Li<sub>2</sub>AgMnCl<sub>6</sub> (P1)
functional: r²SCAN+U
minimum manganese–chlorine bond distance d<sub>min</sub>: 2.42 Å
minimum lithium–chlorine bond distance d<sub>min</sub>: 2.46 Å
minimum silver–chlorine bond distance d<sub>min</sub>: 2.52 Å

Zr2MnPt3Si4 (P-4m2)
functional: DFT-r2SCAN
minimum platinum–silicon bond distance d<sub>min</sub>: 2.36 Å
minimum manganese–silicon bond distance d<sub>min</sub>: 2.47 Å
minimum zirconium–silicon bond distance d<sub>min</sub>: 2.85 Å

YTe<sub>2</sub>S (Cmcm)
functional: r²SCAN+rVV10
minimum yttrium–sulfur bond distance d<sub>min</sub>: 2.69 Å
distance between nearest tellurium atoms: 2.97 Å

9R-BaSiO<sub>3</sub>, K<sub>Ba</sub> defect, direct coordinates 0 0 0.21, Wyckoff symbol 6c
functional: r²SCAN with HSE06 band edges
remark: further charges may be stable
full width at half maximum of the emission band at room temperature for electron capture at charge 0: 0.81 eV